Calculated properties

Mg2InSn2 [Cmmm, no. 65]; DFT-r2SCAN; absorption of a small sphere in water (400 to 700 nm): 12 μm²/μm³; absorption of a small sphere in water (700 to 1350 nm): 3.7 μm²/μm³